Calculated properties

ZnGeAsP (No. 9), Al on the Zn site, in the growth regime where the defect forms most readily by r²SCAN with HSE06 band edges -> formation energy with Fermi level at valence band top (charge +1) -0.22 eV, formation energy with Fermi level at valence band top (charge 0) 1.37 eV
Hg0.375Zn0.375Cd0.25S0.125Se0.5625Te0.3125/CdSe heterojunction, coherently strained to (001)-oriented GaSb by HSE06+SOC -> electron barrier from the first layer into the second 0.158 eV, hole barrier from the first layer into the second 0.490 eV, calculated first layer's gap 0.741 eV, calculated second layer's gap 1.388 eV
TiCaTeO6 (No. 149), N on the O site by DFT-HSE06 -> transition level above valence band (+1/0) 1.37 eV, transition level below conduction band (+1/0) 2.93 eV, transition level above valence band (0/-1) 2.55 eV, transition level below conduction band (0/-1) 1.74 eV
Fe2MnGa (Fm-3m) by revPBE -> spin moment of Fe 0.00 μB, spin moment of Mn 2.38 μB
Ga5Rh (No. 140), spin-orbit: if heavy by isotropic Eliashberg theory in r²SCAN -> superconducting temperature by isotropic Eliashberg theory 6.5 K
La4Ge7(021) slab (No. 20) by DFT-r2SCAN -> surface energy 0.79 J/m²
K2OsBr2Cl4 (C2/m) by r²SCAN+rVV10 -> net magnetic moment 0.00 μB per atom
lithium nitrate (No. 182) by DFT-r2SCAN -> net magnetic moment 0.00 μB per atom
SnTl2Ce (No. 123) by DFT-r2SCAN -> volume 27.6 Å³ per atom
NdCaKCl6 (No. 163) by r²SCAN+rVV10 -> hole mass (in the ab plane) 13 m_e, hole mass (along c) 1.8 m_e
Mg2CaP2 (No. 164), ε_[0001] = -3.6%, uniaxial by B3PW91 -> calculated band gap 2.27 eV
Ga3Pd4Sc (No. 166) by DFT-r2SCAN -> interband ε2 (0.5 eV) 88, interband ε2 (0.75 eV) 34, interband ε2 (1 eV) 20, interband ε2 (1.25 eV) 17, interband ε2 (1.5 eV) 14, interband ε2 (2 eV) 13
Fm-3m NdN(100)/Fm-3m TmN(100) heterostructure by r²SCAN+rVV10 with HSE06 band edges (remark: 4f levels left out) -> valence offset (film less substrate) -0.09 eV, conduction offset (film less substrate) -0.53 eV
ordered Ba0.4Ca0.6O (No. 139) by DFT-r2SCAN -> formation energy -2.82 eV per atom
Cmcm LaRh(010)/P21/c ZrO2(111) Schottky contact by r²SCAN+rVV10 with HSE06 band edges (remark: this method failed a lab check: a barrier's change between two metals on one substrate) -> electron barrier 0.95 eV, hole barrier 4.25 eV
AuDyGe(10-12) slab (No. 186) by DFT-r2SCAN -> surface energy 1.17 J/m²
Zn5Rh4Ni (No. 123) by DFT-r2SCAN (remark: metallic, and in good metals electrons carry most of the heat) -> electronic thermal conductivity by Wiedemann Franz at 300 K 130 W/(m K), bulk over shear modulus 2.33, longitudinal sound speed 5.42 km/s, transverse sound speed 2.83 km/s, mean sound speed 3.17 km/s, Debye temperature 401 K, minimum lattice thermal conductivity 1.1 W/(m K)
KLi6WO6 (R-3m) by r²SCAN+U -> magnetisation 0.084 T
InCuRhNi (No. 216) by DFT-r2SCAN -> bulk modulus 174 GPa
RuFeSrO6 (No. 149) by r²SCAN+U shifted to the HSE06 gap -> refractive index at long wavelengths 2.56, electronic permittivity 6.54, refractive index at 589 nm 2.97, birefringence at long wavelengths 0.373, birefringence at 589 nm 0.561, onset of direct absorption at 1 per μm 2.09 eV
lanthanum triiodide (No. 63), T/K = 300 by r²SCAN+rVV10 -> cubic forces at classical thermal displacements percent of harmonic 18, four phonon percent of heat carrying phonons scattering 7, tunnelling percent of conductivity 6
AlInTe3 (No. 9), Dy on the In site, in the growth regime where the defect forms most readily by r²SCAN+rVV10 with HSE06 band edges -> formation energy with Fermi level in mid gap 1.36 eV
Hf3NiAl3Ge2 (P-62m) by DFT-r2SCAN -> wavelength (dip in reflectance) 440 nm, reflectance (dip in reflectance) 47 %
Mg2OSe (Pmmn), interstitial O by DFT-HSE06 (remark: further charges may be stable) -> transition level above valence band (0/-2) 2.29 eV, transition level below conduction band (0/-2) 1.28 eV
wolframite-type nickel(II) tungstate by DFT-PBEsol (remark: not the ground state) -> formation energy -1.71 eV per atom [measured: formation enthalpy -1128.8 kJ/mol (monoclinic, 298 K)]
Np3PaCs2O12 (No. 2) by DFT-HSE06 -> calculated band gap 3.11 eV
RbMgAgTe2 (I-4m2), +1% uniaxial strain along [001] by PET-OMat-S (machine-learned potential) -> volume 33.2 Å³ per atom
ZnPdSm (No. 189) by DFT-r2SCAN -> unscreened plasma energy of free electrons 3.75 eV, least unscreened plasma energy over polarisations 3.25 eV, lowest plasmon 12.56 eV, plasmonic quality −ε1/ε2 at 633 nm 0.37, sunlight absorbed by an opaque piece 38 %, daylight through a 10 nm film 31 %
Ga5IrMg (No. 123) by DFT-r2SCAN -> states at Fermi level with spin-orbit coupling 0.25 per eV per atom
CuCo2Ge (No. 139) by DFT-r2SCAN -> field gradient Vzz (Co) 1.69 ×10²¹ V/m², field gradient's asymmetry (Co) 0.00, quadrupole coupling size (Co) 17.1 MHz, highest NQR line (Co) 3.67 MHz, field gradient Vzz (Cu) -0.53 ×10²¹ V/m², field gradient's asymmetry (Cu) 0.00
Cd2P3Cl (No. 15), T/K = 300 by DFT-r2SCAN -> frequency below which heat is carried in 100 nm grains (50%) 47 cm-1, frequency below which heat is carried in 100 nm grains (90%) 232 cm-1
Al11Cu9Ni4 (No. 65) by DFT-r2SCAN -> reflectance (450 nm) 66 %, reflectance (550 nm) 64 %, reflectance (633 nm) 65 %, reflectance (650 nm) 64 %